Formula	Symmetry	Functional	Wire grid's extinction ratio at 193 nm [dB]	Wire grid's transmittance at 193 nm [%]
NiNbSbO6	No. 102	Meep, on r²SCAN+U with the gap of HSE06	35.9	28